First-principles data

Ba2LaSbO6 (R-3)
functional: DFT-r2SCAN
ρ: 6.49 g/cc
E_hull (compound itself excluded from the hull): -91 meV/atom
atomization energy per atom: 5.62 eV atom⁻¹